Simulation summary

MgRh6Zn5 [Immm] by r²SCAN → plasma frequency 6.35 eV, root-mean-square Fermi velocity 6.65 ×10⁵ m/s, bulk resistivity × electron mean free path 8.42 ×10⁻¹⁶ Ω m², plasma frequency along the direction where it is lowest 6.24 eV, largest principal plasma frequency 6.55 eV, figure of merit ρλ along the optimal transport axis 8.02 ×10⁻¹⁶ Ω m²
rhombohedral Mg₈Pt₆Sb [No. 148] by r²SCAN → plasma frequency 4.11 eV, root-mean-square Fermi velocity 5.52 ×10⁵ m/s, bulk resistivity × electron mean free path 17.1 ×10⁻¹⁶ Ω m², plasma frequency along the direction where it is lowest 3.42 eV, largest principal plasma frequency 4.42 eV, figure of merit ρλ along the optimal transport axis 15.0 ×10⁻¹⁶ Ω m²
orthorhombic Ca₂Pt₂As [No. 71] by r²SCAN → plasma frequency 4.05 eV, root-mean-square Fermi velocity 9.22 ×10⁵ m/s, bulk resistivity × electron mean free path 28.9 ×10⁻¹⁶ Ω m², plasma frequency along the direction where it is lowest 0.48 eV, largest principal plasma frequency 6.84 eV, figure of merit ρλ along the optimal transport axis 10.2 ×10⁻¹⁶ Ω m²
MgTiRh2 [Fm-3m] by r²SCAN → plasma frequency 2.30 eV, root-mean-square Fermi velocity 4.80 ×10⁵ m/s, bulk resistivity × electron mean free path 47.0 ×10⁻¹⁶ Ω m²
C36 TaZn₂ by r²SCAN → plasma frequency 2.77 eV, root-mean-square Fermi velocity 3.92 ×10⁵ m/s, bulk resistivity × electron mean free path 27.4 ×10⁻¹⁶ Ω m², plasma frequency along the direction where it is lowest 2.69 eV, largest principal plasma frequency 2.94 eV, figure of merit ρλ along the optimal transport axis 23.9 ×10⁻¹⁶ Ω m²
rhombohedral IrPt₃ [No. 166] by r²SCAN → plasma frequency 7.35 eV, root-mean-square Fermi velocity 4.49 ×10⁵ m/s, bulk resistivity × electron mean free path 4.66 ×10⁻¹⁶ Ω m², plasma frequency along the direction where it is lowest 6.70 eV, largest principal plasma frequency 7.65 eV, figure of merit ρλ along the optimal transport axis 4.43 ×10⁻¹⁶ Ω m²
Pt2TlSn [Pmmn] by r²SCAN → plasma frequency 6.29 eV, root-mean-square Fermi velocity 9.59 ×10⁵ m/s, bulk resistivity × electron mean free path 12.3 ×10⁻¹⁶ Ω m², plasma frequency along the direction where it is lowest 4.83 eV, largest principal plasma frequency 7.15 eV, figure of merit ρλ along the optimal transport axis 9.27 ×10⁻¹⁶ Ω m²
monoclinic Pt₄AuIn [No. 11] by r²SCAN → plasma frequency 5.04 eV, root-mean-square Fermi velocity 5.18 ×10⁵ m/s, bulk resistivity × electron mean free path 10.7 ×10⁻¹⁶ Ω m², plasma frequency along the direction where it is lowest 4.51 eV, largest principal plasma frequency 5.46 eV, figure of merit ρλ along the optimal transport axis 9.07 ×10⁻¹⁶ Ω m²
cubic ScCo₂Sb [No. 225] by r²SCAN → plasma frequency 2.83 eV, root-mean-square Fermi velocity 5.32 ×10⁵ m/s, bulk resistivity × electron mean free path 33.4 ×10⁻¹⁶ Ω m², spin polarisation of the current 100 %
orthorhombic NiPd [No. 51] by r²SCAN → plasma frequency 5.79 eV, root-mean-square Fermi velocity 4.13 ×10⁵ m/s, plasma frequency along the direction where it is lowest 5.58 eV, largest principal plasma frequency 6.12 eV
tetragonal Ca₂NiZn₇ [No. 115] by r²SCAN → plasma frequency 5.78 eV, root-mean-square Fermi velocity 7.17 ×10⁵ m/s, bulk resistivity × electron mean free path 11.3 ×10⁻¹⁶ Ω m², plasma frequency along the direction where it is lowest 3.66 eV, largest principal plasma frequency 6.59 eV, figure of merit ρλ along the optimal transport axis 8.91 ×10⁻¹⁶ Ω m²
tetragonal AmZnSbO [No. 129] by r²SCAN → plasma frequency 2.51 eV, root-mean-square Fermi velocity 2.98 ×10⁵ m/s, bulk resistivity × electron mean free path 33.2 ×10⁻¹⁶ Ω m², plasma frequency along the direction where it is lowest 0.67 eV, largest principal plasma frequency 3.04 eV, figure of merit ρλ along the optimal transport axis 24.2 ×10⁻¹⁶ Ω m²
Ba2Pt2In [C2/c] by r²SCAN → plasma frequency 1.81 eV, root-mean-square Fermi velocity 3.52 ×10⁵ m/s, bulk resistivity × electron mean free path 58.3 ×10⁻¹⁶ Ω m², plasma frequency along the direction where it is lowest 1.49 eV, largest principal plasma frequency 2.19 eV, figure of merit ρλ along the optimal transport axis 42.9 ×10⁻¹⁶ Ω m²
Ti8IrSi2 [C2/m] by r²SCAN → plasma frequency 2.09 eV, root-mean-square Fermi velocity 1.61 ×10⁵ m/s, bulk resistivity × electron mean free path 20.7 ×10⁻¹⁶ Ω m², plasma frequency along the direction where it is lowest 1.88 eV, largest principal plasma frequency 2.20 eV, figure of merit ρλ along the optimal transport axis 18.6 ×10⁻¹⁶ Ω m²
hexagonal Mg₄Al₅ [No. 194] by r²SCAN → plasma frequency 5.53 eV, root-mean-square Fermi velocity 7.77 ×10⁵ m/s, bulk resistivity × electron mean free path 13.2 ×10⁻¹⁶ Ω m², plasma frequency along the direction where it is lowest 4.51 eV, largest principal plasma frequency 5.98 eV, figure of merit ρλ along the optimal transport axis 11.7 ×10⁻¹⁶ Ω m²
tetragonal Y₄NiZn₃ [No. 123] by r²SCAN → plasma frequency 3.81 eV, root-mean-square Fermi velocity 4.00 ×10⁵ m/s, bulk resistivity × electron mean free path 14.5 ×10⁻¹⁶ Ω m², plasma frequency along the direction where it is lowest 3.29 eV, largest principal plasma frequency 4.05 eV, figure of merit ρλ along the optimal transport axis 13.2 ×10⁻¹⁶ Ω m²
tetragonal Ta₂Co [No. 140] by r²SCAN → plasma frequency 3.60 eV, root-mean-square Fermi velocity 3.15 ×10⁵ m/s, bulk resistivity × electron mean free path 12.6 ×10⁻¹⁶ Ω m², plasma frequency along the direction where it is lowest 3.54 eV, largest principal plasma frequency 3.63 eV, figure of merit ρλ along the optimal transport axis 12.5 ×10⁻¹⁶ Ω m²
tetragonal ZrNiAs₂ [No. 129] by r²SCAN → plasma frequency 4.30 eV, root-mean-square Fermi velocity 6.37 ×10⁵ m/s, bulk resistivity × electron mean free path 18.3 ×10⁻¹⁶ Ω m², plasma frequency along the direction where it is lowest 2.74 eV, largest principal plasma frequency 4.90 eV, figure of merit ρλ along the optimal transport axis 14.4 ×10⁻¹⁶ Ω m²
orthorhombic Sr₂Au₃Zn₂ [No. 63] by r²SCAN → plasma frequency 3.84 eV, root-mean-square Fermi velocity 5.86 ×10⁵ m/s, bulk resistivity × electron mean free path 20.7 ×10⁻¹⁶ Ω m², plasma frequency along the direction where it is lowest 3.78 eV, largest principal plasma frequency 3.93 eV, figure of merit ρλ along the optimal transport axis 19.7 ×10⁻¹⁶ Ω m²
hexagonal HfTa₂AlC₂ [No. 194] by r²SCAN → plasma frequency 3.83 eV, root-mean-square Fermi velocity 5.61 ×10⁵ m/s, bulk resistivity × electron mean free path 19.2 ×10⁻¹⁶ Ω m², plasma frequency along the direction where it is lowest 2.14 eV, largest principal plasma frequency 4.43 eV, figure of merit ρλ along the optimal transport axis 14.5 ×10⁻¹⁶ Ω m²
MgSc3Zr2N6 [C2/m] by r²SCAN → plasma frequency 4.01 eV, root-mean-square Fermi velocity 7.26 ×10⁵ m/s, bulk resistivity × electron mean free path 22.9 ×10⁻¹⁶ Ω m², plasma frequency along the direction where it is lowest 3.11 eV, largest principal plasma frequency 4.46 eV, figure of merit ρλ along the optimal transport axis 19.1 ×10⁻¹⁶ Ω m²
tetragonal Sc₂Ni₆C [No. 123] by r²SCAN → plasma frequency 2.76 eV, root-mean-square Fermi velocity 2.36 ×10⁵ m/s, bulk resistivity × electron mean free path 16.6 ×10⁻¹⁶ Ω m², plasma frequency along the direction where it is lowest 2.10 eV, largest principal plasma frequency 3.04 eV, figure of merit ρλ along the optimal transport axis 13.8 ×10⁻¹⁶ Ω m²
orthorhombic Ca₂Co(CN)₂ [No. 72] by r²SCAN → plasma frequency 1.85 eV, root-mean-square Fermi velocity 2.67 ×10⁵ m/s, bulk resistivity × electron mean free path 41.3 ×10⁻¹⁶ Ω m², plasma frequency along the direction where it is lowest 0.86 eV, largest principal plasma frequency 2.23 eV, figure of merit ρλ along the optimal transport axis 29.3 ×10⁻¹⁶ Ω m²
tetragonal YAu₂Zn₄ [No. 136] by r²SCAN → plasma frequency 4.62 eV, root-mean-square Fermi velocity 6.59 ×10⁵ m/s, bulk resistivity × electron mean free path 17.3 ×10⁻¹⁶ Ω m², plasma frequency along the direction where it is lowest 4.32 eV, largest principal plasma frequency 5.15 eV, figure of merit ρλ along the optimal transport axis 15.0 ×10⁻¹⁶ Ω m²
Pt5AgP2 [Immm] by r²SCAN → plasma frequency 3.67 eV, root-mean-square Fermi velocity 4.16 ×10⁵ m/s, bulk resistivity × electron mean free path 17.2 ×10⁻¹⁶ Ω m², plasma frequency along the direction where it is lowest 3.44 eV, largest principal plasma frequency 3.89 eV, figure of merit ρλ along the optimal transport axis 15.6 ×10⁻¹⁶ Ω m²
orthorhombic Ti₈Ir₇Al₁₅ [No. 44] by r²SCAN → plasma frequency 1.41 eV, root-mean-square Fermi velocity 1.41 ×10⁵ m/s, bulk resistivity × electron mean free path 38.8 ×10⁻¹⁶ Ω m², plasma frequency along the direction where it is lowest 1.29 eV, largest principal plasma frequency 1.51 eV, figure of merit ρλ along the optimal transport axis 34.0 ×10⁻¹⁶ Ω m²
orthorhombic Rh₃Au₂Bi₈ [No. 65] by r²SCAN+rVV10 → plasma frequency 4.03 eV, root-mean-square Fermi velocity 5.36 ×10⁵ m/s, bulk resistivity × electron mean free path 18.0 ×10⁻¹⁶ Ω m², plasma frequency along the direction where it is lowest 3.73 eV, largest principal plasma frequency 4.26 eV, figure of merit ρλ along the optimal transport axis 17.3 ×10⁻¹⁶ Ω m²
hexagonal Sc₅Pt₉Si₇ [No. 174] by r²SCAN → plasma frequency 1.39 eV, root-mean-square Fermi velocity 2.67 ×10⁵ m/s, bulk resistivity × electron mean free path 69.9 ×10⁻¹⁶ Ω m², plasma frequency along the direction where it is lowest 1.13 eV, largest principal plasma frequency 1.80 eV, figure of merit ρλ along the optimal transport axis 42.7 ×10⁻¹⁶ Ω m²
trigonal CoPtAsO₆ [No. 163] by r²SCAN+U → plasma frequency 1.47 eV, root-mean-square Fermi velocity 1.59 ×10⁵ m/s, bulk resistivity × electron mean free path 37.4 ×10⁻¹⁶ Ω m², plasma frequency along the direction where it is lowest 1.38 eV, largest principal plasma frequency 1.65 eV, figure of merit ρλ along the optimal transport axis 31.9 ×10⁻¹⁶ Ω m²
tetragonal LaAgGa₂Al₄ [No. 123] by r²SCAN → plasma frequency 3.76 eV, root-mean-square Fermi velocity 6.46 ×10⁵ m/s, bulk resistivity × electron mean free path 24.9 ×10⁻¹⁶ Ω m², plasma frequency along the direction where it is lowest 3.15 eV, largest principal plasma frequency 4.04 eV, figure of merit ρλ along the optimal transport axis 22.3 ×10⁻¹⁶ Ω m²
tetragonal TiPd₄Zn₃ [No. 139] by r²SCAN → plasma frequency 2.75 eV, root-mean-square Fermi velocity 3.98 ×10⁵ m/s, bulk resistivity × electron mean free path 28.8 ×10⁻¹⁶ Ω m², plasma frequency along the direction where it is lowest 2.17 eV, largest principal plasma frequency 2.99 eV, figure of merit ρλ along the optimal transport axis 24.3 ×10⁻¹⁶ Ω m²
monoclinic Cu₂Zn₃Ga [No. 12] by r²SCAN → plasma frequency 7.22 eV, root-mean-square Fermi velocity 11.9 ×10⁵ m/s, bulk resistivity × electron mean free path 11.7 ×10⁻¹⁶ Ω m², plasma frequency along the direction where it is lowest 5.99 eV, largest principal plasma frequency 8.41 eV, figure of merit ρλ along the optimal transport axis 9.06 ×10⁻¹⁶ Ω m²